First-principles data

## GaAl2B2N5 (R3m, No. 160)
PET-OMat-S (machine-learned potential) results
shear modulus (Hill average): 112.0 GPa
Young's modulus (Hill average): 287.4 GPa
elastic constant C11: 339.7 GPa
elastic constant C12: 185.6 GPa
elastic constant C13: 93.48 GPa
elastic constant C33: 584.1 GPa

## CaNi4Ga6 (P-6m2)
PET-OMat-S (machine-learned potential) results
shear modulus (Hill average): 35.34 GPa
Young's modulus (Hill average): 95.21 GPa
elastic constant C11: 143.4 GPa
elastic constant C12: 86.37 GPa
elastic constant C13: 78.29 GPa
elastic constant C33: 162.2 GPa

## Au3Pd2 (I4/mmm, No. 139)
EAM (force field) results
shear modulus (Hill average): 36.00 GPa
Young's modulus (Hill average): 101.1 GPa
elastic constant C11: 235.4 GPa
elastic constant C12: 130.7 GPa
elastic constant C13: 163.7 GPa
elastic constant C33: 200.6 GPa

## Ag4SiGeTe6 (Cm)
PBEsol results
shear modulus (Hill average): 13.79 GPa
Young's modulus (Hill average): 37.83 GPa
Poisson's ratio (Hill average): 0.372
longitudinal speed of sound in a polycrystal: 3.354 km/s
transverse speed of sound in a polycrystal: 1.515 km/s
elastic Debye temperature: 163.9 K

## Y3ScIr4 (P4/mmm, No. 123)
PET-OMat-S (machine-learned potential) results
shear modulus (Hill average): 49.28 GPa
Young's modulus (Hill average): 131.9 GPa
elastic constant C11: 186.4 GPa
elastic constant C12: 101.1 GPa
elastic constant C13: 113.7 GPa
elastic constant C33: 196.3 GPa

## AgSiAs (R3m, No. 160)
PET-OMat-S (machine-learned potential) results
shear modulus (Hill average): 31.13 GPa
Young's modulus (Hill average): 78.70 GPa
elastic constant C11: 94.35 GPa
elastic constant C12: 19.47 GPa
elastic constant C13: 23.62 GPa
elastic constant C33: 211.5 GPa

## HfNbVN3 (Cm, No. 8)
PET-OMAD-S (machine-learned potential) results
shear modulus (Hill average): 184.2 GPa
Young's modulus (Hill average): 453.4 GPa
Poisson's ratio (Hill average): 0.231
longitudinal speed of sound in a polycrystal: 7.330 km/s
transverse speed of sound in a polycrystal: 4.336 km/s
elastic Debye temperature: 657.4 K

## YV2Co2 (I4/mmm, No. 139)
MACE-MPA-0 (machine-learned potential) results
remark: doubtful: it relaxed to a cell whose proportions differ from the given one's by over 8%
shear modulus (Hill average): 30.47 GPa
Young's modulus (Hill average): 81.07 GPa
elastic constant C11: 118.7 GPa
elastic constant C12: 83.38 GPa
elastic constant C13: 64.73 GPa
elastic constant C33: 82.42 GPa

## lead telluride (PbTe) (P6_3/mmc, No. 194)
PET-MAD-S 1.6 (machine-learned potential) results
shear modulus (Hill average): 19.93 GPa
Young's modulus (Hill average): 51.04 GPa
elastic constant C11: 53.10 GPa
elastic constant C12: 27.17 GPa
elastic constant C13: 30.67 GPa
elastic constant C33: 70.66 GPa
measured: PbTe (Fm-3m): Young's modulus 58 GPa; PbTe (rock salt, Fm-3m): shear modulus 21.1 GPa (ultrasonic sound velocity)

## Ba2Sb2O5 (P2_1/c, No. 14)
MACE-MPA-0+D3(BJ) (machine-learned potential) results
shear modulus (Hill average): 28.26 GPa
Young's modulus (Hill average): 73.76 GPa
highest zone-centre vibration of the computed cell: 623.3 cm⁻¹
Poisson's ratio (Hill average): 0.305
longitudinal speed of sound in a polycrystal: 4.047 km/s
transverse speed of sound in a polycrystal: 2.143 km/s

## AgTaCl6 (R-3, No. 148)
PET-OMAD-S+D3(BJ) (machine-learned potential) results
shear modulus (Hill average): 13.87 GPa
Young's modulus (Hill average): 35.77 GPa
elastic constant C11: 46.42 GPa
elastic constant C12: 17.21 GPa
elastic constant C13: 18.92 GPa
elastic constant C33: 52.49 GPa

## PtPdNi2Si2 (P4mm, No. 99)
PET-OMat-S (machine-learned potential) results
shear modulus (Hill average): 63.14 GPa
Young's modulus (Hill average): 170.9 GPa
elastic constant C11: 236.6 GPa
elastic constant C12: 172.3 GPa
elastic constant C13: 150.7 GPa
elastic constant C33: 344.5 GPa